crystal & symmetry & system & method & remark & result \\
\hline
PtAlTaO₆ & P4₂nm & hole transport & r2SCAN with spin–orbit coupling & - & S (900 K, doping 1e+18 cm⁻³) 816 μV K⁻¹; S (900 K, doping 1e+19 cm⁻³) 628 μV K⁻¹; S (900 K, doping 1e+20 cm⁻³) 429 μV K⁻¹; S (900 K, doping 1e+21 cm⁻³) 229 μV K⁻¹ \\
Cu₂HgSiSeS₃ & Cm & (110) surface & band alignment (HSE06, as a correction to r2SCAN+rVV10) & about 0.4 eV more on a face of like energy; a learned potential puts a cut that couldn't be used 0.12 J/m² lower & VBM offset below the O₂/H₂O redox level at pH 7 (HSE06) 0.28 eV \\